When Ti₂FeIr₂CuGa₂ (P4̄m2) is calculated with MACE-MPA-0 (machine-learned potential) (remark: without LO-TO splitting), the highest zone-center phonon frequency is 254 cm⁻¹. When stannite-type CuMn₂InSe₄ (I4̄2m) (under biaxial strain of -2.25% in the (001) plane) is calculated with DFT (PBEsol) (remark: without LO-TO splitting), the highest zone-center phonon frequency is 243 cm⁻¹. We ran DFT (PBEsol) on HgInPTe (R3m) (under biaxial strain of +3% in the (101̄0) plane, other dimensions fixed) (remark: without LO-TO splitting) and found that its highest zone-center phonon frequency is 270 cm⁻¹. We ran DFT (PBEsol) on RbC₂N₂Br (C2/m) (remark: without LO-TO splitting) and found that its highest zone-center phonon frequency is 2138 cm⁻¹.